NaBa4Al2B8O18Br3 [P42nm]; r2SCAN0, of the electrons alone, at long wavelengths; refractive index anisotropy (Δn): 0.020; refractive index: 1.662
C22H46N6S2 [P-1]; r2SCAN+rVV10; CBM effective mass: 10.00 m0